DFT results

rVV10 predicts that Te7O6F30 (space group R-3) has a unit cell volume (hexagonal axes) of 1797 Å³, a number of formula units Z of 3 and a volume per atom of 13.93 Å³.

LDA predicts that Ti3MoSi8 (space group Amm2) has a unit cell volume (24 atoms) of 325.0 Å³ and a volume per atom of 13.54 Å³.

HSEsol predicts that CsBiHgS3 (space group Cmcm) has a conventional cell volume of 691.0 Å³, a number of formula units Z of 4 and a volume per atom of 28.79 Å³.

PBEsol+D3(BJ) predicts that GaAlNP (space group R3m) has a cell volume V (hexagonal axes, Z = 3) of 178.8 Å³.

PBE gives OsGa2Al (space group P42/mnm) a unit-cell volume of 291.2 Å³ and a number of formula units Z of 4.

MACE-MPA-0 (machine-learned potential) predicts that TaMnRu2 (space group P4/mmm) has a unit-cell volume of 59.03 Å³ and a number of formula units Z of 1.

r2SCAN+U gives CsFeCr2O8 (space group C2/m) a volume of the unit cell of 408.0 Å³, a number of formula units Z of 2 and a volume per atom of 17.00 Å³.

PET-MAD-S 1.6 (machine-learned potential) predicts that Zn5SeTe4 (space group I-4) has a unit-cell volume of 545.6 Å³ and a number of formula units Z of 2.

PBEsol gives BiHfZr2N4 (space group P2/m) a unit cell volume (8 atoms) of 103.1 Å³.

PBE gives HfTaO4 (space group R-3m) a unit-cell volume (hexagonal axes) of 192.3 Å³ and a number of formula units Z of 3.

vdW-DF3-opt2 gives HgMg4Se4Te (space group Imm2) a unit cell volume of 568.9 Å³ and a number of atoms in the cell of 20.

PBE gives B4 MgO a unit cell volume of 48.56 Å³ and a number of formula units Z of 2.

r²SCAN predicts that Cu2HgSiSe2Te2 (space group C2) has a volume of the unit cell of 402.9 Å³ and a number of atoms in the cell of 16.

r²SCAN predicts that La4Zn2N (space group C2/m) has a unit cell volume (14 atoms) of 365.8 Å³ and a volume per atom of 26.13 Å³.

PBEsol gives W5MoN6 (space group Imm2) a conventional cell volume of 241.9 Å³ and a number of atoms in the cell of 24.

r2SCAN+D3(BJ) predicts that Sn4S2Se3Te3 (space group P3m1) has a cell volume of 331.5 Å³, a number of formula units Z of 1 and a volume per atom of 27.62 Å³.

optB88-vdW gives ZrSe2 (space group Fm-3m) a volume of the conventional unit cell (Z = 4) of 287.7 Å³.

HSE06 gives CsCdI3 (space group Fmmm) a cell volume V of 3758 Å³ and a number of formula units Z of 8.

r²SCAN gives CaZn (space group Pm-3m) a cell volume V (2 atoms) of 48.79 Å³.

r2SCAN+rVV10 predicts that Ni(ClO4)2 (space group R-3) has a cell volume (hexagonal axes) of 405.9 Å³ and a number of atoms in the cell of 33.

r2SCAN+rVV10 predicts that Cu3Nb2S8 (space group P-3m1) has a cell volume V (Z = 1) of 279.9 Å³ and a volume per atom of 21.53 Å³.

r²SCAN gives Si3Ge11 (space group R3m) a unit cell volume (hexagonal axes) of 930.9 Å³ and a number of atoms in the cell of 42.

r²SCAN predicts that LiNiSn (space group P63/mmc) has a unit-cell volume (6 atoms) of 90.90 Å³.

r²SCAN gives InGaS2 (space group I4/mcm) a unit cell volume of 368.0 Å³, a number of formula units Z of 4 and a volume per atom of 23.00 Å³.